DFT results

As2CoO4 in P42/m
functional: r2SCAN+U
Pugh's ratio B/G: 2.45
longitudinal speed of sound: 4.71 km s⁻¹
transverse sound velocity: 2.42 km s⁻¹
average sound velocity: 2.71 km s⁻¹
ΘD: 333 K
minimum lattice thermal conductivity κ_min: 0.91 W/m·K

BI3 in P63/m, under an applied pressure of 4 GPa
functional: r2SCAN+D3(BJ)
remark: doubtful
hole effective mass mh* harmonically averaged over directions: 0.645 m_e

Si2N2O in Cmc21, F on O's site next to a vacancy of Si
functional: DFT-r2SCAN
remark: the host may rearrange around F_O–v_Si(+1); v_Si can rearrange into a lower defect
pairing energy (F(O)^+1 + Va(Si)^0 -> (F(O)-Va(Si))^+1, > 0 is attractive): 3.39 eV

pyrite-type TiO2 in Pa-3
functional: evGW@r2SCAN
strong-absorption edge at α = 10 × 10⁴ cm⁻¹: 3.761 eV
reflectivity at 589 nm: 22.50 %
optical constant n at 589 nm: 2.805
Im(ñ) at 589 nm: 0.000
optical constant n at 193 nm: 1.959
Im(ñ) at 193 nm: 1.283
experiment: TiO2 (anatase, I41/amd): refractive index = 2.55 (in air)